| compound | symmetry | method | result |
|---|---|---|---|
| TlRu2O8 | C2/m | r2SCAN | Tl 6s electron count per atom (filled states) 1.8; Tl 6s-band center vs. EF (occupied states) -3.80 eV; Tl 6p electron count per atom (filled states) 0.4; Tl 6p-band center vs. EF (occupied states) -5.55 eV; Ru 4d electron count per atom (filled states) 5.1; Ru 4d-band center vs. EF (occupied states) -7.32 eV |
| LaNi4CuGa2 | #166 | r2SCAN | La 5d electron count per atom (filled states) 2.3; La 5d-band center vs. EF (occupied states) -1.98 eV; La 4f electron count per atom (filled states) 0.2; La 4f-band center vs. EF (occupied states) -1.38 eV; Ni 3d electron count per atom (filled states) 8.9; Ni 3d-band center vs. EF (occupied states) -1.84 eV |
| TbWO4Br | #2 | r2SCAN | Br 4p electron count per atom (filled states) 5.5; VBM-referenced center of mass of the occupied Br 4p partial DOS -1.30 eV |
| Mg3TiPt2 | #227 | r2SCAN | Ti 3d electron count per atom (filled states) 3.0; Ti 3d-band center vs. EF (occupied states) -2.41 eV; Pt 5d electron count per atom (filled states) 9.2; Pt 5d-band center vs. EF (occupied states) -3.75 eV |
| Rh2TaIn | #47 | r2SCAN | In 5p electron count per atom (filled states) 2.2; In 5p-band center vs. EF (occupied states) -4.06 eV |
| Sc4CO | #74 | r2SCAN | Sc 3d electron count per atom (filled states) 1.7; Sc 3d-band center vs. EF (occupied states) -1.89 eV; C 2p electron count per atom (filled states) 3.5; C 2p-band center vs. EF (occupied states) -2.79 eV; O 2p electron count per atom (filled states) 5.0; O 2p-band center vs. EF (occupied states) -6.42 eV |
| Cu3MoO5(SO4) | Pnma | r²SCAN+U | O 2p electron count per atom (filled states) 4.9; VBM-referenced center of mass of the occupied O 2p partial DOS -3.02 eV |
| K2USnO6 | #225 | r2SCAN | K 3p electron count per atom (filled states) 6.0; VBM-referenced center of mass of the occupied K 3p partial DOS -11.28 eV; U 6d electron count per atom (filled states) 1.8; VBM-referenced center of mass of the occupied U 6d partial DOS -2.83 eV; U 5f electron count per atom (filled states) 2.5; VBM-referenced center of mass of the occupied U 5f partial DOS -1.82 eV |